Within HSE06, Mg4ZnSe5 in R3m is found to have a cell volume (hexagonal axes, 30 atoms) of 771.9 Å³.

ScAlO3 in R3m was studied in LDA, where its volume of the unit cell (hexagonal axes, 15 atoms) equals 161.1 Å³ and its volume per atom equals 10.74 Å³.

Within r2SCAN, lithium copper sulfide (LiCu3S8) in #12 is found to have a unit cell volume of 398.4 Å³, a number of atoms in the cell of 24 and a volume per atom of 16.60 Å³.

intermetallic Ag7Al2 in #164 was studied in r2SCAN, where its volume of the unit cell (9 atoms) equals 151.0 Å³.

Hf4Ni3Al16 in P4/mmm was studied in r2SCAN, where its conventional cell volume (23 atoms) equals 368.0 Å³ and its volume per atom equals 16.00 Å³.

Within PET-OMat-S (machine-learned potential), cerium silver germanide (CeAg2Ge2) in #139 is found to have a unit cell volume of 207.8 Å³ and a number of atoms in the cell of 10.

Within SevenNet-l3i5 (machine-learned potential), cobalt nickel cadmium antimonide (CoNiCd2Sb8) in #2 is found to have a volume of the conventional unit cell of 296.3 Å³, a number of atoms in the cell of 12 and a volume per atom of 24.69 Å³.

Within revPBE, NaBa4Sb3O12 in Im-3m is found to have a unit cell volume (40 atoms) of 607.6 Å³.

In2Sn in Fm-3m was studied in r2SCAN, where its unit cell volume equals 369.3 Å³ and its number of atoms in the cell equals 12.

manganese iron zirconium fluoride (MnFe5Zr2F25) in #25 was studied in r2SCAN, where its volume of the unit cell (Z = 1) equals 514.1 Å³ and its volume per atom equals 15.58 Å³.

Within r2SCAN, SrLaTiMoO6 in #47 is found to have a unit-cell volume (Z = 1) of 125.0 Å³.

Within PBEsol, chalcopyrite silver aluminum sulfide in #122 is found to have a volume of the conventional unit cell of 330.7 Å³ and a number of atoms in the cell of 16.